Calculated properties

We ran DD-r²SCANH with spin-orbit coupling on Cu2WTe4 (I-42m) and found that its calculated VBM–CBM gap is 1.02 eV.

When NiPt3O8 (R-3m) is calculated with r²SCAN+rVV10, the m_e* is 3.10 m_0.